Pt5Se4 in P2_1/c, No. 14 was studied in r²SCAN, where its bulk modulus B_0 equals 144 GPa.
Within r²SCAN, A15 Ta3Au is found to have a bulk modulus B_0 of 217 GPa.
C4H11ClSi in Pna21 was studied in r2SCAN+rVV10, where its bulk modulus B_0 equals 8 GPa.
MgIrPdAl in F-43m was studied in r²SCAN, where its bulk modulus B_0 equals 171 GPa.